When InFeO3 (Pnma, No. 62) is calculated with r2SCAN+U, the energy above hull is 59 meV/atom and the density is 6.69 g/cm³.
When Y5GaS4 (I4/m) is calculated with r²SCAN, the nearest neighbours (Y–S) is 2.79 Å and the nearest neighbours (Y–Ga) is 2.80 Å.
We ran GGA-PBEsol on BiScMg2O6 (R3, No. 146) and found that its mean electron mass is 0.49 m_e.
When ZnPd4Sc3 (R-3m, No. 166) is calculated with r²SCAN, the states at the Fermi level per eV per atom of its element (Sc 3d) is 0.74, the states at the Fermi level per eV per atom of its element (Pd 4d) is 0.19 and the states at the Fermi level per eV per atom of its element (Zn 3d) is 0.007.